Simulation summary

Zn4SSeTe2 (space group P-42m, #111); DFT (PBEsol); unit cell volume (8 atoms) 193.6 Å³